| Crystal | Space group | Theory | TDDFT absorption depth at 30.4 nm [nm] | TDDFT absorption depth at 58.4 nm [nm] | 30.4 nm reflectivity calculated with time-dependent DFT [%] | 58.4 nm reflectivity calculated with time-dependent DFT [%] |
|---|---|---|---|---|---|---|
| PuRuB<sub>4</sub> | Cmmm, No. 65 | r2SCAN | 19.6 | 8.2 | 1.9 | 16.5 |